monoclinic SnSbTeSe<sub>2</sub> [P2<sub>1</sub>/m, monoclinic] | r²SCAN+rVV10 | unscreened Drude plasma frequency ħω_p 2.27 eV | lowest bare plasma energy over all polarisations 1.52 eV | lowest plasmon excitation energy 16.20 eV | opaque-surface solar absorptance α<sub>sol</sub> 57 % | visible light transmission (VLT) through a 10 nm film 26 % | width of the hyperbolic frequency range 0.05 eV
tetragonal Ti<sub>2</sub>Bi [I4/mmm, tetragonal] | r2SCAN | unscreened Drude plasma frequency ħω_p 2.78 eV | lowest bare plasma energy over all polarisations 2.54 eV | lowest plasmon excitation energy 17.38 eV | opaque-surface solar absorptance α<sub>sol</sub> 45 % | visible light transmission (VLT) through a 10 nm film 17 % | width of the hyperbolic frequency range 0.00 eV
MnCuZn2 [Fm-3m] | r2SCAN | unscreened Drude plasma frequency ħω_p 7.42 eV | lowest plasmon excitation energy 13.68 eV | −Re(ε)/Im(ε) at a wavelength of 633 nm 1.3 | opaque-surface solar absorptance α<sub>sol</sub> 34 % | visible light transmission (VLT) through a 10 nm film 54 % | mean ε2 over 800–2500 nm (interband only, no Drude term) 10
orthorhombic AcPtSn<sub>2</sub> [Cmcm, orthorhombic] | r2SCAN | unscreened Drude plasma frequency ħω_p 4.17 eV | lowest bare plasma energy over all polarisations 2.84 eV | lowest plasmon excitation energy 12.20 eV | opaque-surface solar absorptance α<sub>sol</sub> 45 % | visible light transmission (VLT) through a 10 nm film 28 % | width of the hyperbolic frequency range 0.00 eV
NiAs-type CrSb [P63/mmc] | r2SCAN | unscreened Drude plasma frequency ħω_p 2.99 eV | lowest bare plasma energy over all polarisations 2.92 eV | lowest plasmon excitation energy 17.11 eV | opaque-surface solar absorptance α<sub>sol</sub> 50 % | visible light transmission (VLT) through a 10 nm film 22 % | width of the hyperbolic frequency range 0.00 eV
tetragonal Hf<sub>2</sub>NiPd<sub>3</sub> [P4mm, tetragonal] | r2SCAN | unscreened Drude plasma frequency ħω_p 4.44 eV | lowest bare plasma energy over all polarisations 3.35 eV | lowest plasmon excitation energy 11.36 eV | opaque-surface solar absorptance α<sub>sol</sub> 50 % | visible light transmission (VLT) through a 10 nm film 38 % | width of the hyperbolic frequency range 0.00 eV
tetragonal Ti<sub>2</sub>CoPd [P4/mmm, tetragonal] | r2SCAN | unscreened Drude plasma frequency ħω_p 4.06 eV | lowest bare plasma energy over all polarisations 2.45 eV | lowest plasmon excitation energy 13.55 eV | opaque-surface solar absorptance α<sub>sol</sub> 44 % | visible light transmission (VLT) through a 10 nm film 32 % | width of the hyperbolic frequency range 0.00 eV
NbPd9Sn2 [P4/mmm] | r2SCAN | unscreened Drude plasma frequency ħω_p 2.36 eV | lowest bare plasma energy over all polarisations 1.90 eV | −Re(ε)/Im(ε) at a wavelength of 633 nm 0.04 | opaque-surface solar absorptance α<sub>sol</sub> 37 % | visible light transmission (VLT) through a 10 nm film 14 % | width of the hyperbolic frequency range 0.00 eV
tetragonal Y<sub>3</sub>Cu<sub>4</sub>P<sub>4</sub>O<sub>2</sub> [I4/mmm, tetragonal] | r2SCAN | unscreened Drude plasma frequency ħω_p 2.88 eV | lowest bare plasma energy over all polarisations 0.66 eV | lowest plasmon excitation energy 1.20 eV | photon-energy span of the clear window above the plasmon 0.00 eV | opaque-surface solar absorptance α<sub>sol</sub> 59 % | visible light transmission (VLT) through a 10 nm film 35 %
Ba2MgPt4Sb3 [P-4m2] | r2SCAN | unscreened Drude plasma frequency ħω_p 4.03 eV | lowest bare plasma energy over all polarisations 3.47 eV | lowest plasmon excitation energy 12.14 eV | opaque-surface solar absorptance α<sub>sol</sub> 48 % | visible light transmission (VLT) through a 10 nm film 34 % | width of the hyperbolic frequency range 0.00 eV
hexagonal YCu<sub>2</sub>Ga [P6<sub>3</sub>/mmc, hexagonal] | r2SCAN | unscreened Drude plasma frequency ħω_p 5.05 eV | lowest bare plasma energy over all polarisations 3.55 eV | lowest plasmon excitation energy 1.77 eV | photon-energy span of the clear window above the plasmon 0.00 eV | opaque-surface solar absorptance α<sub>sol</sub> 40 % | visible light transmission (VLT) through a 10 nm film 32 %
WMoB2 [I-4m2] | r2SCAN | unscreened Drude plasma frequency ħω_p 5.62 eV | lowest bare plasma energy over all polarisations 4.74 eV | −Re(ε)/Im(ε) at a wavelength of 633 nm 0.08 | opaque-surface solar absorptance α<sub>sol</sub> 35 % | visible light transmission (VLT) through a 10 nm film 15 % | width of the hyperbolic frequency range 0.00 eV
tetragonal Ca<sub>5</sub>PtAg<sub>4</sub> [P4/mmm, tetragonal] | r2SCAN | unscreened Drude plasma frequency ħω_p 5.57 eV | lowest plasmon excitation energy 10.44 eV | −Re(ε)/Im(ε) at a wavelength of 633 nm 1.2 | opaque-surface solar absorptance α<sub>sol</sub> 31 % | visible light transmission (VLT) through a 10 nm film 48 % | width of the hyperbolic frequency range 0.00 eV
monoclinic Y<sub>4</sub>Sb<sub>2</sub>PS [P2/m, monoclinic] | r²SCAN+rVV10 | unscreened Drude plasma frequency ħω_p 3.62 eV | lowest bare plasma energy over all polarisations 3.49 eV | lowest plasmon excitation energy 0.92 eV | photon-energy span of the clear window above the plasmon 0.00 eV | opaque-surface solar absorptance α<sub>sol</sub> 63 % | visible light transmission (VLT) through a 10 nm film 45 %
Ba2Sr3In5Sn [P-6m2] | r2SCAN | unscreened Drude plasma frequency ħω_p 1.94 eV | lowest bare plasma energy over all polarisations 1.25 eV | lowest plasmon excitation energy 9.92 eV | −Re(ε)/Im(ε) at a wavelength of 633 nm 0.03 | opaque-surface solar absorptance α<sub>sol</sub> 44 % | visible light transmission (VLT) through a 10 nm film 25 %
trigonal Sr<sub>2</sub>MgNiIn<sub>6</sub> [P-3m1, trigonal] | r2SCAN | unscreened Drude plasma frequency ħω_p 4.22 eV | lowest bare plasma energy over all polarisations 3.93 eV | lowest plasmon excitation energy 11.04 eV | −Re(ε)/Im(ε) at a wavelength of 633 nm 0.26 | opaque-surface solar absorptance α<sub>sol</sub> 35 % | visible light transmission (VLT) through a 10 nm film 23 %
tetragonal LaNiRhGaAs [P4/nmm, tetragonal] | r2SCAN | unscreened Drude plasma frequency ħω_p 4.22 eV | lowest bare plasma energy over all polarisations 3.39 eV | lowest plasmon excitation energy 14.06 eV | −Re(ε)/Im(ε) at a wavelength of 633 nm 0.07 | opaque-surface solar absorptance α<sub>sol</sub> 44 % | visible light transmission (VLT) through a 10 nm film 31 %
hexagonal Nb<sub>4</sub>ZnGeC<sub>2</sub> [P-6m2, hexagonal] | r2SCAN | unscreened Drude plasma frequency ħω_p 2.82 eV | lowest bare plasma energy over all polarisations 2.39 eV | opaque-surface solar absorptance α<sub>sol</sub> 43 % | visible light transmission (VLT) through a 10 nm film 25 % | mean ε2 over 800–2500 nm (interband only, no Drude term) 48
WC-type MoN | r2SCAN | unscreened Drude plasma frequency ħω_p 7.80 eV | lowest bare plasma energy over all polarisations 7.36 eV | lowest plasmon excitation energy 13.40 eV | −Re(ε)/Im(ε) at a wavelength of 633 nm 1.2 | opaque-surface solar absorptance α<sub>sol</sub> 33 % | visible light transmission (VLT) through a 10 nm film 54 %
hexagonal La<sub>3</sub>AgIn<sub>3</sub>Ge<sub>2</sub> [P-62m, hexagonal] | r2SCAN | unscreened Drude plasma frequency ħω_p 2.53 eV | lowest bare plasma energy over all polarisations 2.31 eV | lowest plasmon excitation energy 12.04 eV | opaque-surface solar absorptance α<sub>sol</sub> 42 % | visible light transmission (VLT) through a 10 nm film 20 % | width of the hyperbolic frequency range 0.00 eV
Sc4InS2 [Cmcm] | r2SCAN | unscreened Drude plasma frequency ħω_p 2.71 eV | lowest bare plasma energy over all polarisations 1.84 eV | lowest plasmon excitation energy 12.65 eV | opaque-surface solar absorptance α<sub>sol</sub> 50 % | visible light transmission (VLT) through a 10 nm film 34 % | width of the hyperbolic frequency range 0.00 eV
Nd2Zn17 [R-3m] | r2SCAN | unscreened Drude plasma frequency ħω_p 4.28 eV | lowest bare plasma energy over all polarisations 4.20 eV | lowest plasmon excitation energy 12.51 eV | opaque-surface solar absorptance α<sub>sol</sub> 36 % | visible light transmission (VLT) through a 10 nm film 13 % | width of the hyperbolic frequency range 0.00 eV
orthorhombic Cu<sub>2</sub>Au<sub>3</sub>Zn [Cmmm, orthorhombic] | r2SCAN | unscreened Drude plasma frequency ħω_p 8.53 eV | −Re(ε)/Im(ε) at a wavelength of 633 nm 4.0 | opaque-surface solar absorptance α<sub>sol</sub> 17 % | visible light transmission (VLT) through a 10 nm film 51 % | width of the hyperbolic frequency range 0.00 eV | mean ε2 over 800–2500 nm (interband only, no Drude term) 10
orthorhombic Sr<sub>5</sub>Ga<sub>6</sub> [Cmmm, orthorhombic] | r2SCAN | unscreened Drude plasma frequency ħω_p 2.54 eV | lowest bare plasma energy over all polarisations 1.60 eV | lowest plasmon excitation energy 10.86 eV | −Re(ε)/Im(ε) at a wavelength of 633 nm 0.07 | opaque-surface solar absorptance α<sub>sol</sub> 53 % | visible light transmission (VLT) through a 10 nm film 37 %
orthorhombic ScZn<sub>2</sub>Al [Amm2, orthorhombic] | r2SCAN | unscreened Drude plasma frequency ħω_p 4.78 eV | lowest bare plasma energy over all polarisations 4.65 eV | lowest plasmon excitation energy 14.22 eV | −Re(ε)/Im(ε) at a wavelength of 633 nm 0.26 | opaque-surface solar absorptance α<sub>sol</sub> 37 % | visible light transmission (VLT) through a 10 nm film 22 %
Mg-Cu-Au compound MgCuAu14 [P4/mmm] | r2SCAN | unscreened Drude plasma frequency ħω_p 7.49 eV | lowest bare plasma energy over all polarisations 7.36 eV | −Re(ε)/Im(ε) at a wavelength of 633 nm 3.0 | opaque-surface solar absorptance α<sub>sol</sub> 21 % | visible light transmission (VLT) through a 10 nm film 55 % | width of the hyperbolic frequency range 0.00 eV
hexagonal Hf<sub>3</sub>IrAl<sub>3</sub>Si<sub>2</sub> [P-62m, hexagonal] | r2SCAN | unscreened Drude plasma frequency ħω_p 3.12 eV | lowest bare plasma energy over all polarisations 2.28 eV | lowest plasmon excitation energy 18.91 eV | opaque-surface solar absorptance α<sub>sol</sub> 45 % | visible light transmission (VLT) through a 10 nm film 19 % | width of the hyperbolic frequency range 0.00 eV
tetragonal ScMnCoP<sub>2</sub> [I-4m2, tetragonal] | r2SCAN | unscreened Drude plasma frequency ħω_p 3.82 eV | lowest bare plasma energy over all polarisations 3.35 eV | lowest plasmon excitation energy 20.46 eV | opaque-surface solar absorptance α<sub>sol</sub> 49 % | visible light transmission (VLT) through a 10 nm film 32 % | width of the hyperbolic frequency range 0.00 eV
CaRh3C [Pm-3m] | r2SCAN | unscreened Drude plasma frequency ħω_p 4.28 eV | lowest plasmon excitation energy 11.86 eV | opaque-surface solar absorptance α<sub>sol</sub> 44 % | visible light transmission (VLT) through a 10 nm film 17 % | mean ε2 over 800–2500 nm (interband only, no Drude term) 19
orthorhombic NiCu<sub>2</sub>Al<sub>6</sub> [Immm, orthorhombic] | r2SCAN | unscreened Drude plasma frequency ħω_p 7.83 eV | lowest bare plasma energy over all polarisations 7.63 eV | lowest plasmon excitation energy 2.15 eV | photon-energy span of the clear window above the plasmon 0.00 eV | −Re(ε)/Im(ε) at a wavelength of 633 nm 1.9 | opaque-surface solar absorptance α<sub>sol</sub> 26 %
orthorhombic BaCuAs<sub>2</sub> [Cmcm, orthorhombic] | r2SCAN | unscreened Drude plasma frequency ħω_p 4.72 eV | lowest bare plasma energy over all polarisations 1.05 eV | lowest plasmon excitation energy 12.31 eV | opaque-surface solar absorptance α<sub>sol</sub> 48 % | visible light transmission (VLT) through a 10 nm film 46 % | width of the hyperbolic frequency range 1.05 eV
tetragonal La<sub>2</sub>MgAl [P4/mmm, tetragonal] | r2SCAN | unscreened Drude plasma frequency ħω_p 2.78 eV | lowest bare plasma energy over all polarisations 2.50 eV | lowest plasmon excitation energy 11.39 eV | −Re(ε)/Im(ε) at a wavelength of 633 nm 0.11 | opaque-surface solar absorptance α<sub>sol</sub> 39 % | visible light transmission (VLT) through a 10 nm film 22 %